GaIn$_{3}$IrCa (space group Pmma) was studied in r2SCAN meta-GGA, where its average interband ε₂ between 800 and 2500 nm equals 24.
Within r2SCAN meta-GGA, Pb$_{2}$Ni$_{3}$Se$_{2}$ shandite is found to have an average interband ε₂ between 800 and 2500 nm of 29.
Within r2SCAN meta-GGA, InCuHf (space group P6$_{3}$mc) is found to have an average interband ε₂ between 800 and 2500 nm of 25.